Hg3Th (space group P6_3/mmc) by r2SCAN meta-GGA => L* value 82, CIE a* 1, colour coordinate b* 17, C*_ab 17
NiNb4C2 (space group Cmcm) by r2SCAN meta-GGA => L* value 77, CIE a* 2, colour coordinate b* 2, C*_ab 3
ZnIrCaGe2 (space group I-4m2) by r2SCAN meta-GGA => L* value 70, CIE a* -4, colour coordinate b* -3, C*_ab 5
GaIn2Ag9 (space group P4/mmm) by r2SCAN meta-GGA => L* value 94, CIE a* -4, colour coordinate b* 13, C*_ab 14
Au4Ir3NiLa8 (space group R-3m) by r2SCAN meta-GGA => L* value 77, CIE a* 13, colour coordinate b* 15, C*_ab 20
AuAc2O2 (space group I4/mmm) by r2SCAN meta-GGA => L* value 41, CIE a* -9, colour coordinate b* -14, C*_ab 17
Zn3AuNa2 (space group R-3m) by r2SCAN meta-GGA => L* value 91, CIE a* 0.00, colour coordinate b* 0.00, C*_ab 0.00
Al8NbSc3 (space group R3m) by r2SCAN meta-GGA => L* value 81, CIE a* 0.00, colour coordinate b* 2, C*_ab 2
Zr2InN (space group Cmcm) by r2SCAN meta-GGA => L* value 76, CIE a* -1, colour coordinate b* -1, C*_ab 1
In4ZnHf5 (space group P4/mmm) by r2SCAN meta-GGA => L* value 75, CIE a* 0.00, colour coordinate b* 3, C*_ab 3
GaCu7 (space group Fm-3m) by r2SCAN meta-GGA => L* value 85, CIE a* 2, colour coordinate b* 13, C*_ab 14
RhCoNb2 (space group P4/mmm) by r2SCAN meta-GGA => L* value 82, CIE a* 0.00, colour coordinate b* 4, C*_ab 4
CaIrSn (space group Pnma) by r2SCAN meta-GGA => L* value 80, CIE a* -3, colour coordinate b* 14, C*_ab 14
ZnPt7Sr2P3 (space group I-4m2) by r2SCAN meta-GGA => L* value 77, CIE a* 3, colour coordinate b* 4, C*_ab 5
Al12Rh4Ca3 (space group P6_3/mmc) by r2SCAN meta-GGA => L* value 74, CIE a* -2, colour coordinate b* -5, C*_ab 5
Cr3Mo2V4 (space group P-3m1) by r2SCAN meta-GGA => L* value 82, CIE a* 0.00, colour coordinate b* 2, C*_ab 2